Crystal, Space group, Theory, Result
ordered IrGe0.25Si0.75, Pm, r²SCAN, ρ × λ (worst axis) 33.9 ×10⁻¹⁶ Ω m²
Au2Cs2Te4V, C222, r²SCAN+rVV10, ρ × λ (worst axis) 541 ×10⁻¹⁶ Ω m²; spin polarisation of the current 100 %